We ran r²SCAN+U on Na3Ag3CoCl8 [R-3m] and found that its Curie Weiss temperature is -2.4 K.